First-principles data

crystal & space group & system & theory & E_surf [J m⁻²] \\
\hline
B2 LuCd(210) & - & - & r2SCAN & 1.32 \\
InGa2Al2Sb5 & C2 & (321) surface & r2SCAN & 0.57 \\
Be2Sn2As3P & C2 & (31-1) surface & r2SCAN+rVV10 & 1.06 \\
Sc3Ni6Si2(110) & Im-3m & nonmagnetic calculation & r2SCAN & 1.95 \\